Within r2SCAN+rVV10, an ultrathin sheet of MnNi$_{2}$S$_{6}$ (manganese nickel sulfide) in C2/m, monoclinic (1-layer) is found to have an average nearest-neighbor distance of 2.259 Å, a thickness excluding van der Waals radii of 2.591 Å, a unit cell dimension a of 3.314 Å and a cell length b of 17.15 Å.